Computed values

AlAu6Y (No. 12) | r²SCAN | reflectance at 450 nm 58 % | reflectance at 550 nm 66 % | reflectance at 633 nm 68 % | reflectance at 650 nm 69 %
InAu11Ca (No. 12) | r²SCAN | reflectance at 450 nm 51 % | reflectance at 550 nm 68 % | reflectance at 633 nm 75 % | reflectance at 650 nm 76 %
In2Rh3S2 (No. 166) | r²SCAN | reflectance at 450 nm 42 % | reflectance at 550 nm 46 % | reflectance at 633 nm 52 % | reflectance at 650 nm 53 %
ordered Ba0.5Sr0.5Si2 (No. 20) | r²SCAN | reflectance at 450 nm 52 % | reflectance at 550 nm 56 % | reflectance at 633 nm 51 % | reflectance at 650 nm 50 %
Mg3ZrRh4 (P4/mmm) | r²SCAN | reflectance at 450 nm 52 % | reflectance at 550 nm 56 % | reflectance at 633 nm 57 % | reflectance at 650 nm 57 %
Ni2YGeP (No. 107) | r²SCAN | reflectance at 450 nm 39 % | reflectance at 550 nm 45 % | reflectance at 633 nm 45 % | reflectance at 650 nm 46 %
In5NiSc (No. 123) | r²SCAN | reflectance at 450 nm 60 % | reflectance at 550 nm 63 % | reflectance at 633 nm 62 % | reflectance at 650 nm 62 %
SrMg2PtSn (I4mm) | r²SCAN | reflectance at 450 nm 52 % | reflectance at 550 nm 59 % | reflectance at 633 nm 57 % | reflectance at 650 nm 58 %
GaCu2Pt5Y2 (No. 127) | r²SCAN | reflectance at 450 nm 55 % | reflectance at 550 nm 59 % | reflectance at 633 nm 60 % | reflectance at 650 nm 60 %
Fe6MnGe (No. 187) | r²SCAN | reflectance at 450 nm 59 % | reflectance at 550 nm 60 % | reflectance at 633 nm 57 % | reflectance at 650 nm 56 %
Ga2Zn9La3 (No. 71) | r²SCAN | reflectance at 450 nm 64 % | reflectance at 550 nm 63 % | reflectance at 633 nm 63 % | reflectance at 650 nm 63 %
PtLa2O4 (No. 139) | r²SCAN | reflectance at 450 nm 18 % | reflectance at 550 nm 17 % | reflectance at 633 nm 17 % | reflectance at 650 nm 17 %
ZnCo3Cr2 (No. 123) | r²SCAN | reflectance at 450 nm 60 % | reflectance at 550 nm 61 % | reflectance at 633 nm 59 % | reflectance at 650 nm 59 %
Pd2NpSi2 (No. 139) | r²SCAN | reflectance at 450 nm 41 % | reflectance at 550 nm 49 % | reflectance at 633 nm 54 % | reflectance at 650 nm 55 %
IrNi2Ge (No. 123) | r²SCAN | reflectance at 450 nm 60 % | reflectance at 550 nm 61 % | reflectance at 633 nm 64 % | reflectance at 650 nm 63 %
Al9Zn2Y3 (No. 71) | r²SCAN | reflectance at 450 nm 61 % | reflectance at 550 nm 62 % | reflectance at 633 nm 61 % | reflectance at 650 nm 61 %